DFT results

r2SCAN gives SrZrTeO₆ (P312) (remark: without LO-TO splitting) a highest phonon wavenumber at q = 0 (without LO–TO splitting) of 688 cm-1.
optB88-vdW predicts that LaBrI₂ (Cmcm) (remark: without LO-TO splitting) has a highest phonon wavenumber at q = 0 (without LO–TO splitting) of 162 cm-1.
HSE12s gives NiIr₃ (Pm3̄m) (remark: doubtful; without LO-TO splitting) a highest phonon wavenumber at q = 0 (without LO–TO splitting) of 231 cm-1.
r2SCAN predicts that Cs₂MgGeTe₄ (I4̄2m) (remark: without LO-TO splitting) has a highest phonon wavenumber at q = 0 (without LO–TO splitting) of 262 cm-1.
PBEsol gives Y₂CrMoCSi₂ (Cm) (remark: without LO-TO splitting) a highest phonon wavenumber at q = 0 (without LO–TO splitting) of 718 cm-1.
HSE06 gives W6AlGe (Pm-3) (remark: without LO-TO splitting) a highest phonon wavenumber at q = 0 (without LO–TO splitting) of 355 cm-1.
PET-OMAD-S (machine-learned potential) predicts that ZrVAg (P4/nmm) (remark: without LO-TO splitting) has a highest phonon wavenumber at q = 0 (without LO–TO splitting) of 266 cm-1.
SevenNet-0 (machine-learned potential) predicts that Mn₃CoNi₁₂ (P4/mmm) (remark: without LO-TO splitting) has a highest phonon wavenumber at q = 0 (without LO–TO splitting) of 286 cm-1.
r2SCAN+rVV10 gives MnSn₂Te₄ (C2/m) (remark: without LO-TO splitting) a highest phonon wavenumber at q = 0 (without LO–TO splitting) of 188 cm-1.
rVV10 predicts that CrTe₂ (P6₃/mmc) (remark: not the ground state; doubtful; without LO-TO splitting) has a highest phonon wavenumber at q = 0 (without LO–TO splitting) of 316 cm-1.
r2SCAN gives MgGePAs (I2₁2₁2₁) (remark: without LO-TO splitting) a highest phonon wavenumber at q = 0 (without LO–TO splitting) of 366 cm-1.
PET-MAD-S 1.6 (machine-learned potential) predicts that Hg₃PbS₂Se₂ (Cmm2) (remark: without LO-TO splitting) has a highest phonon wavenumber at q = 0 (without LO–TO splitting) of 270 cm-1.
r2SCAN+D3(BJ) gives C₆N₆O₃ (P2₁/c) (under 4 GPa) (remark: without LO-TO splitting) a highest phonon wavenumber at q = 0 (without LO–TO splitting) of 2347 cm-1.
r2SCAN gives CaZnSi₂N₄ (I4̄) (remark: without LO-TO splitting) a highest phonon wavenumber at q = 0 (without LO–TO splitting) of 911 cm-1.
HISS gives BaCaO2 (P63/mmc) (remark: without LO-TO splitting) a highest phonon wavenumber at q = 0 (without LO–TO splitting) of 522 cm-1.
rVV10 predicts that CdHg₃O₄ (Pm) (+1% isotropic strain within the (010) plane) (remark: without LO-TO splitting) has a highest phonon wavenumber at q = 0 (without LO–TO splitting) of 517 cm-1.